Calculated properties

With DFT (r2SCAN), we obtain for HfTiZn4 (#47) an energy above hull (E_hull) of 49 meV per atom, an E_coh per atom of 3.07 eV per atom, a total density of states (TDOS) at EF of 0.65 per eV per atom, a Sommerfeld parameter γ from the bare DOS at EF of 9.18 mJ/(mol K²), a ρ_calc of 8.56 g/cc and a formation energy with SOC of -0.243 eV per atom.
With DFT (r2SCAN), we obtain for Ti5Ta2Pd (#42) an energy above hull (E_hull) of 104 meV per atom, an E_coh per atom of 5.50 eV per atom, a total density of states (TDOS) at EF of 1.09 per eV per atom, a Sommerfeld parameter γ from the bare DOS at EF of 20.56 mJ/(mol K²), a ρ_calc of 8.75 g/cc and a formation energy with SOC of -0.073 eV per atom.
With DFT (r2SCAN), we obtain for Ca2NiIr3As4 (#115) an energy above hull (E_hull) of 93 meV per atom, an E_coh per atom of 4.80 eV per atom, a total density of states (TDOS) at EF of 0.43 per eV per atom, a Sommerfeld parameter γ from the bare DOS at EF of 10.1 mJ/(mol K²), a ρ_calc of 9.44 g/cc and a formation energy with SOC of -0.631 eV per atom.
Calculations on Pd2RhSn (#123) with DFT (r2SCAN) yield an energy above hull (E_hull) of 72 meV per atom, an E_coh per atom of 4.58 eV per atom, a total density of states (TDOS) at EF of 1.04 per eV per atom, a Sommerfeld parameter γ from the bare DOS at EF of 9.84 mJ/(mol K²), a ρ_calc of 11.49 g/cc and a formation energy with SOC of -0.355 eV per atom.